Computed values

When hexagonal In3Au2CuLa3 [P-62m, hexagonal] is calculated with r2SCAN, the CIELAB lightness L* is 81, the CIELAB a* (+ red, − green) is -3, the b* coordinate in CIELAB colour space is 10 and the C* (CIELAB color) is 10.
We ran r2SCAN on rhombohedral Cu2RhSr [R-3m, rhombohedral] and found that its CIELAB lightness L* is 77, its CIELAB a* (+ red, − green) is 1, its b* coordinate in CIELAB colour space is -2 and its C* (CIELAB color) is 2.
We ran r2SCAN on orthorhombic Zn2AuAgBa [Imm2, orthorhombic] and found that its CIELAB lightness L* is 84, its CIELAB a* (+ red, − green) is 3, its b* coordinate in CIELAB colour space is 2 and its C* (CIELAB color) is 4.
We ran r2SCAN on cubic InAgScLi [F-43m, cubic] and found that its CIELAB lightness L* is 74, its CIELAB a* (+ red, − green) is 2, its b* coordinate in CIELAB colour space is 6 and its C* (CIELAB color) is 7.
We ran r2SCAN on La5Ag [P4/mmm] and found that its CIELAB lightness L* is 83, its CIELAB a* (+ red, − green) is 1, its b* coordinate in CIELAB colour space is -2 and its C* (CIELAB color) is 3.
When bct Sn [I4/mmm] is calculated with r2SCAN, the CIELAB lightness L* is 94, the CIELAB a* (+ red, − green) is 2, the b* coordinate in CIELAB colour space is 0.00 and the C* (CIELAB color) is 2.
We ran r2SCAN on HfPtSi [Pnma] and found that its CIELAB lightness L* is 77, its CIELAB a* (+ red, − green) is 1, its b* coordinate in CIELAB colour space is 5 and its C* (CIELAB color) is 6.
When Sr2PtZn4Ge3 [P-4m2] is calculated with r2SCAN, the CIELAB lightness L* is 76, the CIELAB a* (+ red, − green) is 4, the b* coordinate in CIELAB colour space is -5 and the C* (CIELAB color) is 7.
When monoclinic Zn2Pt8Ta [C2/m, monoclinic] is calculated with r2SCAN, the CIELAB lightness L* is 81, the CIELAB a* (+ red, − green) is 1, the b* coordinate in CIELAB colour space is 0.00 and the C* (CIELAB color) is 1.
We ran r2SCAN on tetragonal AuIr2Ti2 [P4/mbm, tetragonal] and found that its CIELAB lightness L* is 79, its CIELAB a* (+ red, − green) is -1, its b* coordinate in CIELAB colour space is 5 and its C* (CIELAB color) is 5.
When tetragonal Pt2CoMn [P4/mmm, tetragonal] is calculated with r2SCAN, the CIELAB lightness L* is 83, the CIELAB a* (+ red, − green) is -1, the b* coordinate in CIELAB colour space is -1 and the C* (CIELAB color) is 2.
When Y2Ni3PdGa4 [P-4m2] is calculated with r2SCAN, the CIELAB lightness L* is 78, the CIELAB a* (+ red, − green) is 1, the b* coordinate in CIELAB colour space is 2 and the C* (CIELAB color) is 2.